Simulation summary

formula  space group  system  method  result
ilmenite KSbO₃  -  -  r2SCAN  energy of formation -1.78 eV per atom
TaRhCo₂  P4/mmm  -  WC  density of states within about 0.2 eV of the Fermi level 0.854 states/eV per atom; mean Fermi velocity 3.059 10⁵ m/s
CaThH₄  P4/mmm  -  r2SCAN  density 5.75 g/cm³; energy above competing phases -2 meV/atom; cohesive energy 3.51 eV/atom; states at Fermi level 0.24 per eV per atom
Pd  Fm-3m  +0.75% biaxial strain in the (001) plane  WC  resistivity times mean free path, ρλ (in the basal plane) 4.065 10⁻¹⁶ Ω m²; resistivity times mean free path, ρλ (along c) 4.085 10⁻¹⁶ Ω m²; energy relative to the unstrained cell 0.838 meV/atom; mean in-plane stress, positive in tension 1.091 GPa